r2SCAN+rVV10 gives Fm-3m Al(111) on P-3m1 La2O2S(01-11) (remark: this method failed a lab check: work of separation) a work of separation per unit area of 0.893 J/m2.
r2SCAN+rVV10 gives a δ-Ni2Si(001)/tetragonal Ba4Sb2O(001) stack (remark: this method failed a lab check: work of separation) a work of separation per unit area of 1.26 J/m2.
r2SCAN+rVV10 predicts that a tetragonal Ga2AsP(112) [zincblende (110)]/γ-Bi2MoO6(100) stack has a work of separation per unit area of 0.95 J/m2, a shortest interatomic distance across the interface of 1.93 Å and an interface dipole barrier of 0.18 eV.
r2SCAN+rVV10 predicts that a hexagonal scandium diboride (10-11)/cubic tantalum nitride (100) stack has a work of separation per unit area of 2.66 J/m2, a shortest interatomic distance across the interface of 2.35 Å and a work function of ScB2 minus that of TaN of 0.648 eV.
r2SCAN+rVV10 predicts that a cubic rubidium fluoride (100)/orthorhombic bismuth metasilicate (110) stack, fit 2 has a work of separation per unit area of 0.471 J/m2, a shortest interatomic distance across the interface of 2.24 Å and an interface dipole barrier of -0.658 eV.
r2SCAN+rVV10 gives a hexagonal AuSn(10-10)/hexagonal tungsten carbide (10-11) stack, fit 4 a work of separation per unit area of 2.44 J/m2, a shortest interatomic distance across the interface of 2.29 Å and a work function of AuSn minus that of WC of 0.183 eV.
r2SCAN+rVV10 predicts that a tetragonal trinickel phosphide (100)/cubic strontium titanate (100) stack (remark: this method failed a lab check: work of separation) has a work of separation per unit area of 1.53 J/m2.
r2SCAN+rVV10 gives an indium(101) coating on hafnium nitride (110) an interface separation energy of 2.19 J/m2, a min(W_sep, 2γ_metal) of 1.03 J/m2, a θc of 0 deg and a metal–substrate distance of 2.38 Å.
r2SCAN+rVV10 predicts that a tetragonal copper gallium diselenide (110)/monoclinic zirconium triselenide (001) stack has a work of separation per unit area of 0.25 J/m2, a shortest interatomic distance across the interface of 2.86 Å and an interface dipole barrier of -0.08 eV.
r2SCAN+rVV10 gives a tetragonal titanium aluminide (110)/rhombohedral nickel subsulfide (10-11) stack a work of separation per unit area of 3.13 J/m2, a shortest interatomic distance across the interface of 2.31 Å and a work function of TiAl minus that of Ni3S2 of -0.53 eV.
r2SCAN+rVV10 gives P63/mmc Be(10-10) on I4/mmm Ca4As2O(001), fit 2 (remark: this method failed a lab check: work of separation) a work of separation per unit area of 1.12 J/m2.
r2SCAN+rVV10 predicts that a hexagonal carbon(0001)/tetragonal barium orthoplumbate (101) stack, fit 2 (remark: this method failed a lab check: work of separation) has a work of separation per unit area of 0.316 J/m2.
r2SCAN+rVV10 predicts that an orthorhombic Y3Ge4(001)/L-Mg2NF(101) stack (remark: this method failed a lab check: work of separation) has a work of separation per unit area of 1.58 J/m2.
r2SCAN+rVV10 predicts that TiAl(101) on Ta2Si(112) (CuAl2 structure) has an interface separation energy of 3.91 J/m2, a min(W_sep, 2γ_metal) of 3.91 J/m2, a θc of 25 deg and a metal–substrate distance of 1.95 Å.
r2SCAN+rVV10 gives an orthorhombic Cu3Sn(100)/tetragonal AgYTe2(100) stack (remark: this method failed a lab check: work of separation) a work of separation per unit area of 0.86 J/m2.
r2SCAN+rVV10 predicts that a zirconium(0001) coating on strontium oxide (001) (remark: this method failed a lab check: a work of adhesion's change between two substrates) has an interface separation energy of 1.33 J/m2, a min(W_sep, 2γ_metal) of 1.33 J/m2 and a θc of 109 deg.
r2SCAN+rVV10 gives an α-Pt2Si(100)/monoclinic bismuth scandate (010) stack (remark: this method failed a lab check: work of separation) a work of separation per unit area of 1.63 J/m2.
r2SCAN+rVV10 predicts that Fd-3m Bi2Ir2O7(111) on P-3m1 La2O2Se(0001) (remark: this method failed a lab check: work of separation) has a work of separation per unit area of 1.15 J/m2.
r2SCAN+rVV10 predicts that an orthorhombic dicalcium stannide (101)/orthorhombic magnesium germanium nitride (120) stack has a work of separation per unit area of 2.04 J/m2, a shortest interatomic distance across the interface of 2.37 Å and an interface dipole barrier of -0.936 eV.
r2SCAN+rVV10 predicts that a tetragonal copper aluminum disulfide (101)/tetragonal zinc germanium phosphide (101) stack, fit 2 has a work of separation per unit interface area of 1.20 J/m2 and a shortest interatomic distance across the interface of 2.19 Å.
r2SCAN+rVV10 predicts that a cubic SiGe(110)/tetragonal tin monoxide (001) stack has a work of separation per unit area of 0.763 J/m2, a shortest interatomic distance across the interface of 2.60 Å and an interface dipole barrier of 0.779 eV.
r2SCAN+rVV10 predicts that a monoclinic arsenic telluride (100)/trigonal barium antimonate (10-11) stack has a work of separation per unit area of 0.30 J/m2, a shortest interatomic distance across the interface of 3.08 Å and an interface dipole barrier of -0.68 eV.
r2SCAN+rVV10 gives a tetragonal HgCdTe2(100) [zincblende (110)]/trigonal SrMg2N2(0001) stack a work of separation per unit area of 0.60 J/m2, a shortest interatomic distance across the interface of 2.15 Å and an interface dipole barrier of 1.14 eV.
r2SCAN+rVV10 gives an orthorhombic ruthenium diantimonide (110)/cubic strontium titanate (110) stack a work of separation per unit area of 0.584 J/m2, a shortest interatomic distance across the interface of 2.08 Å and an interface dipole barrier of 0.520 eV.